Computed values

Calculations on ilmenite-type BiNaO$_3$ with DFT-r2SCAN yield a self-trapped hole (STH) level above E$_v$ of 1.99 eV and an energy gain upon hole self-trapping of 0.67 eV.

Calculations on β-V2O5 [P21/m] with r2SCAN+rVV10 yield a self-trapped hole (STH) level above E$_v$ of 0.96 eV and an energy gain upon hole self-trapping of 0.322 eV.

With DFT-r2SCAN, we obtain for Ga2Si2O7 [P21/c] a self-trapped hole (STH) level above E$_v$ of 2.64 eV and an energy gain upon hole self-trapping of 1.099 eV.